{"compound": "potassium sodium lanthanum arsenide K2NaLaAs2", "space_group": "Ibam, orthorhombic", "method": "r2SCAN", "volume of the unit cell [Å³]": 832.1, "number of atoms in the cell": 24, "volume per atom [Å³]": 34.67}
{"compound": "Ra2AcSbO6", "space_group": "R-3, rhombohedral", "method": "r2SCAN", "volume of the unit cell (hexagonal axes) [Å³]": 519.9, "number of formula units Z": 3, "volume per atom [Å³]": 17.33}
{"compound": "sodium beryllium oxide Na2Be2O3", "space_group": "C2/m, monoclinic", "method": "r2SCAN", "volume of the unit cell (Z = 2) [Å³]": 133.6}
{"compound": "Lu2PtAl intermetallic", "space_group": "Amm2, orthorhombic", "method": "HSE06", "volume of the unit cell [Å³]": 180.3, "number of formula units Z": 2}